Simulation summary

## NaFeSO4F [P-1]
r2SCAN results
lattice constant a: 5.468 Å
lattice constant b: 5.469 Å
lattice constant c: 7.164 Å

## Sr2GaSbO6 [I4/m], Ga on Sb's site, in the growth that favours it most
r²SCAN with HSE06 band edges results
formation energy with Fermi level at valence band top (charge -1): 3.96 eV
formation energy with Fermi level at valence band top (charge -2): 5.28 eV

## Ba3IrO6 [Fm-3m]
r2SCAN results
sizes of spin moments (with spin-orbit coupling, Ir): 1.12 μB

## amorphous Zr56Hf44 oxide
r²SCAN+rVV10 results
remark: a learned potential made the glass
Cahill-Pohl minimum thermal conductivity at 300 K: 0.99 W/(m K)
Cahill-Pohl minimum thermal conductivity at high temperature: 1.1 W/(m K)
longitudinal speed of sound: 5.33 km/s
transverse speed of sound: 2.71 km/s